Computed values

cubic TiNb3C4 in Pm-3m (at the lattice parameters of Nb3CrC4) was studied in GGA-PBEsol, where its lowest optical phonon at the zone centre (negative if imaginary) equals 223.8 cm⁻¹.